DFT results

* Na<sub>3</sub>ScMo<sub>2</sub>O<sub>6</sub> (space group C2/m): r²SCAN+U net magnetic moment 0.00 μB/formula unit